First-principles data

BaSr4Ca15 (P4/mmm)
functional: DFT-r2SCAN
energy above hull: 23 meV/atom
cohesive energy: 2.00 eV/atom
density: 1.93 g/cm³

NaHSe (Ama2, no. 40)
functional: HSE06+D3(BJ)
calculated band gap: 3.36 eV

monoclinic ZrO2, Sc-C pair (Sc_Zr–C_O)
functional: DFT-HSE06
remark: C_O–Sc_Zr(+3) has rearranged away from the named sites
metastable transition level above valence band (+4/+3): 1.75 eV
metastable transition level below conduction band (+4/+3): 3.46 eV
metastable transition level above valence band (+3/+2): 3.28 eV
metastable transition level below conduction band (+3/+2): 1.93 eV

Zn2BeO3 (Imm2, no. 44)
functional: DFT-r2SCAN
isochoric specific heat at 298 K: 0.569 J/(g K)

Pm-3m LaAlO3(100) on P-43m Cu3NbS4(100)
functional: r2SCAN+rVV10
work of separation: 1.21 J/m²
shortest distance across: 2.03 Å
interface dipole: -1.88 eV

monoclinic Ga2O3, S-Be pair (S_O–Be_Ga)
functional: DFT-HSE06
remark: S_O(+4) may not be converged; the host may rearrange around S_O(+4)
binding energy (positive if they attract) (Fermi level at the host's own trapped hole's level): 1.45 eV

Nb (100) on a Ba3GeO (010) substrate
functional: r2SCAN+rVV10
remark: this method failed a lab check: work of separation
work of separation: 1.26 J/m²

Si0.25Ge0.75/Ge on Si0.34375Ge0.65625(001)
functional: HSE06 with spin–orbit coupling
electron barrier from the first layer into the second: 0.030 eV
hole barrier from the first layer into the second: -0.255 eV
calculated first layer's gap: 0.922 eV
calculated second layer's gap: 0.697 eV

Au2SnCuIn2 (P-4m2)
functional: SevenNet-l3i5 (machine-learned potential)
lowest optical phonon at the zone centre (negative if imaginary): 20.67 cm⁻¹

CaLa2Bi2 (P4/mbm, no. 127)
functional: DFT-r2SCAN
net magnetic moment: 0.00 μB/atom

PtSnS4 (C2/m, no. 12)
functional: r2SCAN+rVV10
vibrational free energy (50 K): 43 meV/atom
vibrational free energy (100 K): 41 meV/atom
vibrational free energy (200 K): 28 meV/atom
vibrational free energy (298 K): 5 meV/atom
vibrational free energy (600 K): -106 meV/atom
vibrational free energy (1000 K): -311 meV/atom

Tl2NbCl6 (I4/mmm, no. 139)
functional: r2SCAN+rVV10
electron mass (in the ab plane): 2.3 m_e
electron mass (along c): 1.8 m_e